When the (111) surface of antiperovskite Co3SnC (space group Pm-3m) is calculated with r2SCAN, the work function is 4.92 eV.
We ran r2SCAN+rVV10 on CrPSe₂S₂ (space group C2/m) and found that its field gradient Vzz (Cr) is -2.87 ×10²¹ V/m², its field gradient's asymmetry (Cr) is 0.17, its quadrupole coupling size (Cr) is 10.4 MHz, its highest NQR line (Cr) is 5.23 MHz, its field gradient Vzz (P) is 2.11 ×10²¹ V/m² and its field gradient's asymmetry (P) is 0.77.
We ran r2SCAN+rVV10 on TaC₂H₆SeCl₅ (space group Cmc2₁) and found that its distance to the next valence band is 0.00 eV.
We ran r2SCAN+rVV10 with HSE06 band edges on F-43m ErAuSn(110) covered by Pm-3m LaMg(110) (remark: this method failed a lab check: a barrier's change between two metals on one substrate; 4f levels left out) and found that its electron barrier is 0.13 eV and its hole barrier is -0.11 eV.
When CuYBaTe₂Se (space group Cmcm) is calculated with r2SCAN+rVV10, the bulk modulus is 48 GPa.
We ran PBEsol on SnGe₅Se₅Te (space group P2/m) and found that its volume is 22.9 Å³ per atom.
When GaOF (space group Pmmn) is calculated with r2SCAN+rVV10, the mean Bader basin volume (Ga) is 6.9 Å³, the mean Bader basin volume (O) is 11.7 Å³ and the mean Bader basin volume (F) is 13.2 Å³.
We ran r2SCAN+SOC on holes in AlLiCl₄ (space group P2₁/c) (remark: The holes are so heavy that they may hop rather than move in bands, which the calculation assumes) and found that its highest power factor over relaxation time (300 K) is 6.0 ×10¹⁰ W/(m K² s).
We ran r2SCAN on Fe3Ni6Ir (space group P21/m) and found that its mean Bader charge (Fe) is 0.46 e, its mean Bader charge (Ni) is -0.14 e and its mean Bader charge (Ir) is -0.55 e.
We ran HSE06 on Y on Zr's site next to interstitial H in ZrSiO4 (space group I41/amd) (remark: shallow levels aren't counted) and found that its highest stable charge is 0 e and its lowest stable charge is -2 e.
When Hᵢ in 10H-SiC (space group P3m1) is calculated with HSE06, the transition level above valence band (+1/-1) is 1.85 eV and the transition level below conduction band (+1/-1) is 1.05 eV.
We ran r2SCAN on Mn3Sc3S8 (space group C2/m) and found that its elastic constant (C46) is 8.6 GPa.
We ran r2SCAN+U on Fe₂NbV₃P₆O₂₄ (space group P1) and found that its gap slope with pressure is -17.8 meV/GPa, its theoretical gap slope with log volume is 2.40 eV, its theoretical least direct gap slope with log volume is 2.41 eV, its log moment slope with log volume is 0.06 and its hydrostatic bulk modulus is 135 GPa.
We ran r2SCAN+rVV10 on MnSrBaS₃ (space group Pnma) (at 300 K) and found that its median speed (heat carriers along the best direction) is 1.8 km/s and its median lifetime (heat carriers along the best direction) is 6.4 ps.
When Sc₃YSe₆ (space group R3) is calculated with HSE06, the theoretical least direct gap is 2.33 eV and the theoretical band gap with spin-orbit coupling is 2.08 eV.
When Mg2Rh4Zn3 (space group C2/m) is calculated with r2SCAN, the theoretical band gap is 0.00 eV.